We ran DFT-r2SCAN on Ba2SrAl2Ge2 (space group Immm) and found that its Sr quadrupolar coupling constant CQ (absolute value) is 20.3 MHz, its highest NQR transition frequency for Sr is 3.13 MHz, its Vzz(Al) is -1.47 ×10²¹ V/m², its η of the EFG at Al is 0.62, its Al quadrupolar coupling constant CQ (absolute value) is 5.22 MHz and its highest NQR transition frequency for Al is 1.47 MHz.
When Cs2MgInSb2 (space group Ibam, no. 72) is calculated with r2SCAN+rVV10, the Mg quadrupolar coupling constant CQ (absolute value) is 1.02 MHz, the highest NQR transition frequency for Mg is 0.305 MHz, the Vzz(In) is -1.40 ×10²¹ V/m², the η of the EFG at In is 0.99, the In quadrupolar coupling constant CQ (absolute value) is 26.1 MHz and the highest NQR transition frequency for In is 3.98 MHz.
We ran r2SCAN+U on Sr2MnIrO6 (space group I4/m) and found that its Mn quadrupolar coupling constant CQ (absolute value) is 11.3 MHz and its highest NQR transition frequency for Mn is 3.40 MHz.
When Pb2(C2O4)Cl2 (space group C2/m) is calculated with DFT-r2SCAN, the O quadrupolar coupling constant CQ (absolute value) is 7.48 MHz, the highest NQR transition frequency for O is 2.13 MHz, the Vzz(Cl) is -3.73 ×10²¹ V/m², the η of the EFG at Cl is 0.13, the Cl quadrupolar coupling constant CQ (absolute value) is 7.37 MHz and the highest NQR transition frequency for Cl is 3.69 MHz.
When KBe2B3O7 (space group C2/c, no. 15) is calculated with DFT-r2SCAN, the Be quadrupolar coupling constant CQ (absolute value) is 0.419 MHz and the highest NQR transition frequency for Be is 0.212 MHz.
We ran r2SCAN+U on La2NiTiO6 (space group P21/c) and found that its Ni quadrupolar coupling constant CQ (absolute value) is 0.551 MHz, its highest NQR transition frequency for Ni is 0.282 MHz, its Vzz(Ti) is -0.48 ×10²¹ V/m², its η of the EFG at Ti is 0.82, its Ti quadrupolar coupling constant CQ (absolute value) is 2.86 MHz and its highest NQR transition frequency for Ti is 0.569 MHz.
When RbAmO2 (space group P63/mmc, no. 194) is calculated with DFT-r2SCAN, the O quadrupolar coupling constant CQ (absolute value) is 0.757 MHz and the highest NQR transition frequency for O is 0.227 MHz.
When Ca2Ir3PdGe4 (space group P-4m2, no. 115) is calculated with DFT-r2SCAN, the Pd quadrupolar coupling constant CQ (absolute value) is 98.4 MHz and the highest NQR transition frequency for Pd is 29.5 MHz.
We ran r2SCAN+rVV10 on Cu2IBr (space group I-42d) and found that its I quadrupolar coupling constant CQ (absolute value) is 37.4 MHz, its highest NQR transition frequency for I is 11.2 MHz, its Vzz(Br) is 2.30 ×10²¹ V/m², its η of the EFG at Br is 0.00, its Br quadrupolar coupling constant CQ (absolute value) is 17.2 MHz and its highest NQR transition frequency for Br is 8.60 MHz.
We ran DFT-r2SCAN on MgHfPd4Zn2 (space group P4/mmm) and found that its Hf quadrupolar coupling constant CQ (absolute value) is 548 MHz, its highest NQR transition frequency for Hf is 117 MHz, its Vzz(Pd) is 4.81 ×10²¹ V/m², its η of the EFG at Pd is 0.27, its Pd quadrupolar coupling constant CQ (absolute value) is 76.8 MHz and its highest NQR transition frequency for Pd is 22.7 MHz.
We ran r2SCAN+rVV10 on Tl2BaThSe4 (space group P2/m, no. 10) and found that its Th quadrupolar coupling constant CQ (absolute value) is 1320 MHz and its highest NQR transition frequency for Th is 350 MHz.
We ran r2SCAN+U on Cs2PuI6 (space group Fm-3m) and found that its I quadrupolar coupling constant CQ (absolute value) is 264 MHz and its highest NQR transition frequency for I is 79.1 MHz.